SrPdBi in Pnma by r2SCAN+rVV10 → magnetic moment per formula unit 0.00 μB
LiNdPb<sub>6</sub> in P4mm by DFT (r2SCAN) (remark: 4f moments left out) → magnetic moment per formula unit 0.00 μB
Sn<sub>4</sub>As<sub>3</sub> in R-3m by rev-vdW-DF2 → net magnetic moment 0.00 μB per formula unit
PdTc(SO<sub>4</sub>)<sub>3</sub> in R-3 by DFT (r2SCAN) → net magnetic moment 0.00 μB per formula unit
Ti<sub>2</sub>Re<sub>3</sub>Al<sub>2</sub> in I4/mmm by DFT (r2SCAN) → total spin moment 0.00 μB/formula unit
PtGeTe in P2<sub>1</sub>3 by DFT (r2SCAN) → total magnetic moment 0.00 μB per formula unit
Ba(OH)<sub>2</sub> in C2 by r2SCAN+rVV10 → magnetic moment per formula unit 0.00 μB
TlSr<sub>2</sub>I<sub>5</sub> in I4cm by DFT-PBE → total magnetic moment per formula unit 0.00 μB
Gd<sub>2</sub>W<sub>4</sub>O<sub>15</sub> in P2<sub>1</sub>/c by r2SCAN+U (remark: the magnetic order is undecided) → total magnetic moment 0.00 μB per formula unit
ReTe<sub>2</sub> in P-3m1 by DFT (LDA) (remark: another spin order may be lower) → magnetic moment per formula unit 0.95 μB
famatinite-type Cu<sub>3</sub>AsSe<sub>4</sub> by DFT (r2SCAN) → total magnetic moment per formula unit 0.00 μB
MgLi5Mn3Ni3 in Imm2 by DFT-PBEsol (remark: another spin order may be lower) → total spin moment per formula unit 12.43 μB
AcThBiTe in P4/mmm by DFT (r2SCAN) → net magnetic moment 0.00 μB/formula unit
WAl<sub>3</sub>B<sub>8</sub> in Fmmm by DFT (r2SCAN) → net magnetic moment per f.u. 0.00 μ_B
Mg2GeSiN4 in Pc by r2SCAN+rVV10 → total spin moment per formula unit 0.00 μB
MoSbF in P-6m2 by PBE+D3(BJ) (remark: another spin order may be lower) → magnetic moment per formula unit 1.02 μB